DFT results

YPuO4 (P4/mmm); r²SCAN; unit cell volume (6 atoms): 74.94 Å³
AuSn2 (C2/m); GGA-PBEsol; unit cell volume (Z = 4): 278.4 Å³; volume per atom: 23.20 Å³
Au4ZrS4 (I-42m); HSE12s; unit cell volume: 411.3 Å³; number of atoms in the cell: 18; volume per atom: 22.85 Å³
Ca5Pt2Au2 (Cmce); r²SCAN; unit cell volume (Z = 4): 902.9 Å³